Calculated properties

When Mg4SeO3 in Pm-3m is calculated with PBEsol, the cell volume is 100.4 Å³, the number of atoms in the cell is 8 and the volume per atom is 12.54 Å³. We ran LDA+SOC on BaCaAg2As2 in P-3m1 and found that its cell volume is 138.0 Å³, its number of formula units Z is 1 and its volume per atom is 23.00 Å³. When Hf2Zr2GaSi in C2 is calculated with HSE06, the cell volume is 235.1 Å³ and the number of formula units Z is 2. When In2Al2AsP2Sb in Pm is calculated with r2SCAN, the cell volume is 205.9 Å³, the number of atoms in the cell is 8 and the volume per atom is 25.73 Å³. We ran r2SCAN on Sr2Ca2SbBiO in I4mm and found that its cell volume is 397.1 Å³ and its number of atoms in the cell is 14. When SrPd2Sn2 in C2/m is calculated with HSE06, the cell volume is 239.6 Å³, the number of atoms in the cell is 10 and the volume per atom is 23.96 Å³. When spodumene (LiAlSi2O6) is calculated with MS2, the cell volume (Z = 4) is 388.0 Å³ and the volume per atom is 9.700 Å³. When KNaCe2S4 in Imma is calculated with r²SCAN+rVV10, the cell volume is 842.9 Å³ and the number of formula units Z is 4. When LaPtP in P-6m2 is calculated with rev-vdW-DF2, the cell volume is 63.05 Å³ and the number of atoms in the cell is 3. We ran r2SCAN on theta-TaN in P-6m2 and found that its cell volume (Z = 1) is 21.54 Å³. When Ba3In2Sn2 in Immm is calculated with r2SCAN, the cell volume is 538.6 Å³ and the number of atoms in the cell is 14. When Cs2PoBr5Cl in I4mm is calculated with PBEsol, the cell volume (Z = 2) is 648.7 Å³. We ran r2SCAN on KMnCrTe2 in Cccm and found that its cell volume (Z = 4) is 579.2 Å³. We ran PBEsol on NiBiO4 in I41md and found that its cell volume (24 atoms) is 277.3 Å³ and its volume per atom is 11.56 Å³. When Zn3GeO4 in R3m is calculated with rev-vdW-DF2, the cell volume (hexagonal axes, Z = 3) is 301.7 Å³ and the volume per atom is 12.57 Å³. When Ca3OSe2 in C2/c is calculated with r2SCAN, the cell volume (48 atoms) is 1122 Å³ and the volume per atom is 23.37 Å³. We ran PBEsol on Ca3AsSb in Pm-3m and found that its cell volume (5 atoms) is 158.8 Å³. When Be8(SeO5)(SeO4)7 in P1 is calculated with r2SCAN, the cell volume (Z = 1) is 632.6 Å³. When TiSnTaSe6 in P3m1 is calculated with r²SCAN+rVV10, the cell volume is 211.7 Å³ and the number of formula units Z is 1. When MgGe2O3 in C2/m is calculated with r2SCAN, the cell volume is 344.4 Å³ and the number of formula units Z is 4. When Li2AuSb in F-43m is calculated with LDA, the cell volume (Z = 4) is 270.4 Å³. We ran r2SCAN on ZrIrCuZn in I-4m2 and found that its cell volume (Z = 2) is 122.4 Å³. When Mg3Al2SiO8 in Cm is calculated with PET-MAD-S 1.6+D3(BJ) (machine-learned potential), the cell volume (28 atoms) is 275.1 Å³. We ran LDA on BaSbAs in P21/m and found that its cell volume is 184.2 Å³ and its number of atoms in the cell is 6.